Calculated properties

r²SCAN+rVV10 gives C6H15ClN2S (P-1) a modulus of rigidity (G) of 4.4 GPa, an E-modulus of 11.8 GPa, a Poisson's ratio σ of 0.36, a D_calc of 1.33 g/cm3, a K of 13.1 GPa and a universal anisotropy factor AU of 8.1.